[HSE06] intermetallic CaPbScIn (F-43m): unit cell volume (Z = 4) = 422.9 Å³, volume per atom = 26.43 Å³
[r2SCAN] CdHg4STe4 (Imm2): unit cell volume = 666.9 Å³, number of formula units Z = 2
[HSE06] lanthanum iron germanide La3FeGe (P4mm): unit cell volume = 137.4 Å³, number of formula units Z = 1, volume per atom = 27.48 Å³
[r²SCAN+rVV10] barium indium phosphide Ba2In5P5 (Pnma): unit cell volume = 1265 Å³, number of atoms in the cell = 48, volume per atom = 26.36 Å³
[r²SCAN+U] Sr3Fe2Si3O12 (Ia-3d): unit cell volume (Z = 8) = 1896 Å³
[LDA] Sn2SiGeO8 (Immm): unit cell volume = 243.3 Å³, number of atoms in the cell = 24, volume per atom = 10.14 Å³
[r2SCAN] Bi2ThO4F2 (C2/m): unit cell volume = 274.5 Å³, number of formula units Z = 2
[HSE06+D3(BJ)] SbInSe2Te (Cm): unit cell volume (Z = 4) = 530.9 Å³